| formula | symmetry | functional | remark | result |
|---|---|---|---|---|
| Nb₂NiO₈Sn | C2/m, no. 12 | LDA | another spin order may be lower | magnetic moment 2.00 μB/formula unit |
| CoI₂O₆ | P2₁, no. 4 | r2SCAN+U | the magnetic order is undecided | net moment 3.00 μB/formula unit |
| GdNpO₄ | P4/mmm, no. 123 | r2SCAN+U | - | magnetic moment per formula unit 9.0 μB |
| BaCrSi3O9 | P-6c2 | PBE+U | - | magnetic moment 0.00 μB/formula unit |
| FeMnNi₅Pd | Amm2, no. 38 | v2-sregTM | another spin order may be lower | net magnetic moment 10.28 μB per formula unit |
| Sr24ZrSn3O32 | Pm-3m | r2SCANh | - | total spin moment per formula unit 0.00 μB |
| InP6N11 | Cm | HSE | - | total spin moment 0.00 μB per formula unit |
| Co3NiAl4 | Im-3m | PBEsol+SOC | another spin order may be lower | total magnetic moment 0.74 μB/formula unit |
| BrCl₅Ni₃ | Cm, no. 8 | TASK | another spin order may be lower | magnetic moment per formula unit 6.00 μB |
| BaCoNiO₅Sr | Pmmm, no. 47 | GGA-PBE | another spin order may be lower | net magnetic moment 4.28 μB per formula unit |
| Cl₆Cs₂LiSb | Fm3̄m, no. 225 | r²SCAN | - | net magnetic moment 0.00 μB per formula unit |
| CoB2PbO6 | R-3 | HSE | another spin order may be lower | net moment per formula unit 3.0 μB |
| Br₂CaHgO | P2₁/m, no. 11 | r2SCAN+rVV10 | - | total magnetic moment per formula unit 0.00 μB |
| CoFeNb₁₀ | I4/mmm, no. 139 | PBEsol+SOC | another spin order may be lower | total magnetic moment per formula unit 0.91 μB |
| NiFe2OF6 | Cc | r2SCAN+U | - | total magnetic moment per formula unit 0.00 μB |
| trigonal FeO₄P | - | r2SCAN+U | - | total magnetic moment 0.00 μB per formula unit |
| Ho₉O₂₈TaTi₆ | P1, no. 1 | r²SCAN | 4f moments left out | net moment 0.00 μB/formula unit |
| AlCuP₂S₆ | P3̄, no. 147 | HSE06+D3 | - | magnetic moment 0.00 μB/formula unit |
| Al₂Se₄Sr | I4̄, no. 82 | GGA-PBE | - | magnetic moment 0.00 μB per formula unit |
| melilite-type Ca₂O₇Si₂Zn | - | r²SCAN | - | net moment per formula unit 0.00 μB |
| Cu2Sb-type Mn₂Sb | - | BLYP | - | total magnetic moment 1.28 μB per formula unit |
| CuGaTe₂ | P4̄m2, no. 115 | HSE | - | net moment m per formula unit 0.00 μ_B |
| LiV3Fe2O8 | R3m | PBE+U | another spin order may be lower | net magnetic moment 6.01 μB/formula unit |
| Na₂Te₂V | R3̄m, no. 166 | HSE06+D3 | the magnetic order is undecided | net magnetic moment 3.0 μB/formula unit |